| Crystal | Symmetry | Theory | Colour parameter L* | CIELAB a* (+ red, − green) | CIELAB b* | C* |
|---|---|---|---|---|---|---|
| NaCdGe | Imm2, No. 44 | r²SCAN | 76 | -3 | -6 | 7 |
| LaRu2RhGa4 | R-3m | r²SCAN | 74 | 1 | 0.00 | 1 |
| Ca₂RhCu₂ | Immm, No. 71 | r²SCAN | 79 | -1 | 3 | 3 |
| BaSrIn₂ | P4/mmm, No. 123 | r²SCAN | 81 | -3 | 0.00 | 3 |
| Ba₈Au₃In₂ | Cmmm, No. 65 | r²SCAN | 67 | 0.00 | 3 | 3 |
| Pd₆Sn₂Te | P6̄2m, No. 189 | r²SCAN | 79 | 0.00 | 8 | 8 |
| LaRu₂C₂ | Fddd, No. 70 | r²SCAN | 76 | -1 | 4 | 5 |
| Cu₃AsO₄ | I4̄2m, No. 121 | r²SCAN | 48 | -2 | 10 | 10 |
| LaFe2GeSi | I4mm | r²SCAN | 73 | -2 | 5 | 5 |
| Ni2PtZn2 | C2/m | r²SCAN | 81 | 1 | 3 | 3 |
| Zr₃RuCu₂ | P4/mmm, No. 123 | r²SCAN | 77 | 2 | 7 | 7 |
| D023-VAl₃ | - | r²SCAN | 78 | -1 | 1 | 2 |
| CaScPd₂ | P4/mmm, No. 123 | r²SCAN | 78 | 7 | 13 | 14 |
| La4Y3 | I4/mmm | r²SCAN | 83 | -1 | -2 | 2 |
| La2Ga3Al | Fmmm | r²SCAN | 73 | 1 | -4 | 4 |
| Y8AsTe4Se3 | R-3m | r²SCAN+rVV10 | 62 | 13 | 21 | 24 |
| Mg3Ga2Al | Ibam | r²SCAN | 89 | -1 | -2 | 2 |
| BaAl₂Sn₂ | P4/nmm, No. 129 | r²SCAN | 80 | -1 | -4 | 4 |
| Sc₃Ru₂RhGa₃ | P6̄2m, No. 189 | r²SCAN | 75 | 1 | -2 | 2 |
| FeNi₄ | I4/m, No. 87 | r²SCAN | 85 | -1 | -1 | 1 |
| HoRh₄B₄ | P4₂/nmc, No. 137 | r²SCAN | 77 | 3 | -1 | 3 |
| Li₃AuGa₂ | I4₁/amd, No. 141 | r²SCAN | 86 | -6 | 31 | 31 |
| YRh₄CuSn₂ | R3̄m, No. 166 | r²SCAN | 76 | -2 | 3 | 3 |
| RhCuZn₂ | Fm3̄m, No. 225 | r²SCAN | 81 | -1 | 14 | 14 |